Pr2Mn3Sb4S12 (#2); r²SCAN; electron density of states mass: 0.94 m_e; effective density of conduction states at 300 K: 2.3e+19 per cm³; distance to the next conduction band of its spin: 0.01 eV; hole mass: 3.0 m_e; hole density of states mass: 3.6 m_e; effective density of valence states at 300 K: 1.7e+20 per cm³
Tl2PbCeSe4 (#10); r2SCAN+rVV10; electron density of states mass: 15 m_e; effective density of conduction states at 300 K: 1.5e+21 per cm³; distance to the next conduction band: 0.00 eV; hole mass: 0.46 m_e; hole density of states mass: 1.3 m_e; effective density of valence states at 300 K: 3.8e+19 per cm³
RbNa2MnS4 (I-42m); r2SCAN+rVV10; electron density of states mass: 3.6 m_e; effective density of conduction states at 300 K: 1.7e+20 per cm³; distance to the next conduction band of its spin: 0.09 eV; hole mass: 8.2 m_e; hole density of states mass: 12 m_e; effective density of valence states at 300 K: 9.9e+20 per cm³
CuAlW2O8 (#13); r²SCAN; electron density of states mass: 2.5 m_e; effective density of conduction states at 300 K: 9.8e+19 per cm³; distance to the next conduction band: 0.10 eV; hole mass: 1.7 m_e; hole density of states mass: 2.9 m_e; effective density of valence states at 300 K: 1.2e+20 per cm³
Cs2LiP (Cmcm); r2SCAN+rVV10; electron density of states mass: 0.26 m_e; effective density of conduction states at 300 K: 3.4e+18 per cm³; distance to the next conduction band: 0.16 eV; hole mass: 2.7 m_e; hole density of states mass: 3.5 m_e; effective density of valence states at 300 K: 1.7e+20 per cm³
C24H20N2O6 (#2); r2SCAN+rVV10; electron density of states mass: 14 m_e; effective density of conduction states at 300 K: 1.3e+21 per cm³; distance to the next conduction band: 0.84 eV; hole mass: 15 m_e; hole density of states mass: 11 m_e; effective density of valence states at 300 K: 9.1e+20 per cm³
Cs3Mo4O4(PO4)3 (#1); r2SCAN+U; electron density of states mass: 5.6 m_e; effective density of conduction states at 300 K: 3.3e+20 per cm³; distance to the next conduction band of its spin: 0.04 eV; distance to the conduction bottom of the other spin: 1.16 eV; hole mass: 4.8 m_e; hole density of states mass: 3.6 m_e
HgInSeCl (#156); r2SCAN+rVV10; electron density of states mass: 0.24 m_e; effective density of conduction states at 300 K: 2.9e+18 per cm³; distance to the next conduction band: 3.03 eV; hole mass: 0.94 m_e; hole density of states mass: 1.4 m_e; effective density of valence states at 300 K: 4e+19 per cm³
C11H15ClN4O2 (#2); r2SCAN+rVV10; electron density of states mass: 5.7 m_e; effective density of conduction states at 300 K: 3.4e+20 per cm³; distance to the next conduction band: 0.15 eV; hole mass: 5.4 m_e; hole density of states mass: 4.8 m_e; effective density of valence states at 300 K: 2.6e+20 per cm³
Ba3Ti3O6(BO3)2 (#189); r²SCAN; electron density of states mass: 1.5 m_e; effective density of conduction states at 300 K: 4.4e+19 per cm³; distance to the next conduction band: 0.40 eV; hole mass: 5.4 m_e; hole density of states mass: 9.4 m_e; effective density of valence states at 300 K: 7.2e+20 per cm³
Cs2Cu2GeBr6 (#12); r2SCAN+rVV10; electron density of states mass: 0.24 m_e; effective density of conduction states at 300 K: 2.9e+18 per cm³; distance to the next conduction band: 2.11 eV; hole mass: 2.0 m_e; hole density of states mass: 3.8 m_e; effective density of valence states at 300 K: 1.9e+20 per cm³
Tl2Cu2ThSe4 (#12); r2SCAN+rVV10; electron density of states mass: 1.5 m_e; effective density of conduction states at 300 K: 4.8e+19 per cm³; distance to the next conduction band: 0.53 eV; hole mass: 1.6 m_e; hole density of states mass: 2.4 m_e; effective density of valence states at 300 K: 9.3e+19 per cm³
Ba4Ga6O12S (#217); r²SCAN; electron density of states mass: 0.42 m_e; effective density of conduction states at 300 K: 6.8e+18 per cm³; distance to the next conduction band: 1.94 eV; hole mass: 40 m_e; hole density of states mass: 34 m_e; effective density of valence states at 300 K: 4.9e+21 per cm³
Ba(SCN)2 (#15); r²SCAN; electron density of states mass: 4.6 m_e; effective density of conduction states at 300 K: 2.5e+20 per cm³; distance to the next conduction band: 0.00 eV; hole mass: 6.6 m_e; hole density of states mass: 9.5 m_e; effective density of valence states at 300 K: 7.4e+20 per cm³
HgGa2SeS3 (P1); r²SCAN; electron density of states mass: 0.20 m_e; effective density of conduction states at 300 K: 2.3e+18 per cm³; distance to the next conduction band: 1.84 eV; hole mass: 0.95 m_e; hole density of states mass: 1.5 m_e; effective density of valence states at 300 K: 4.7e+19 per cm³
Y2BiH3 (#12); r²SCAN; electron density of states mass: 0.80 m_e; effective density of conduction states at 300 K: 1.8e+19 per cm³; distance to the next conduction band: 0.93 eV; hole mass: 0.25 m_e; hole density of states mass: 0.41 m_e; effective density of valence states at 300 K: 6.6e+18 per cm³
NaErSi2O6 (#15); r²SCAN; electron density of states mass: 0.46 m_e; effective density of conduction states at 300 K: 7.8e+18 per cm³; distance to the next conduction band: 1.53 eV; hole mass: 2.6 m_e; hole density of states mass: 2.7 m_e; effective density of valence states at 300 K: 1.1e+20 per cm³
Rb2MgPaSe4 (#10); r2SCAN+rVV10; electron density of states mass: 8.2 m_e; effective density of conduction states at 300 K: 5.9e+20 per cm³; distance to the next conduction band of its spin: 0.09 eV; hole density of states mass: 19 m_e; effective density of valence states at 300 K: 2e+21 per cm³; distance to the next valence band of its spin: 0.07 eV
KCdMnBr5 (#15); r2SCAN+U+rVV10; electron density of states mass: 0.48 m_e; effective density of conduction states at 300 K: 8.5e+18 per cm³; distance to the next conduction band of its spin: 0.48 eV; hole mass: 5.1 m_e; hole density of states mass: 6.5 m_e; effective density of valence states at 300 K: 4.1e+20 per cm³
MnSn2O6 (#136); r2SCAN+U; electron density of states mass: 2.1 m_e; effective density of conduction states at 300 K: 7.9e+19 per cm³; distance to the next conduction band of its spin: 0.00 eV; distance to the conduction bottom of the other spin: 1.01 eV; hole mass: 1.6 m_e; hole density of states mass: 1.0 m_e
RbKSiSe3 (#12); r2SCAN+rVV10; electron density of states mass: 0.94 m_e; effective density of conduction states at 300 K: 2.3e+19 per cm³; distance to the next conduction band: 1.04 eV; hole mass: 2.3 m_e; hole density of states mass: 2.3 m_e; effective density of valence states at 300 K: 8.6e+19 per cm³
Rb3MgCl5 (#140); r2SCAN+rVV10; electron density of states mass: 0.41 m_e; effective density of conduction states at 300 K: 6.7e+18 per cm³; distance to the next conduction band: 1.76 eV; hole mass: 6.2 m_e; hole density of states mass: 8.1 m_e; effective density of valence states at 300 K: 5.8e+20 per cm³
LiBaPuS3 (P21/m); r2SCAN+rVV10; electron density of states mass: 3.0 m_e; effective density of conduction states at 300 K: 1.3e+20 per cm³; distance to the next conduction band of its spin: 0.00 eV; distance to the conduction bottom of the other spin: 0.36 eV; hole mass: 0.89 m_e; hole density of states mass: 0.95 m_e
RbKPt2O4 (#38); r²SCAN; electron density of states mass: 16 m_e; effective density of conduction states at 300 K: 1.7e+21 per cm³; distance to the next conduction band of its spin: 0.01 eV; hole mass: 1.3 m_e; hole density of states mass: 8.9 m_e; effective density of valence states at 300 K: 6.7e+20 per cm³